First-principles data

At the r2SCAN+rVV10 level, C10H12N6O2 (space group P21/c) shows an electron effective mass m* of 5.40 m_e.
At the r2SCAN shifted to the HSE06 gap level, Ag3AsSe3 (space group C2/c) shows a refractive index in the long-wavelength limit of 2.90, an electronic dielectric constant of 8.41, a refractive index at 589 nm of 3.54, an optical birefringence (λ → ∞) of 0.224, a Δn(589 nm) of 0.638 and an absorption threshold for vertical transitions at α = 1 μm⁻¹ of 2.13 eV.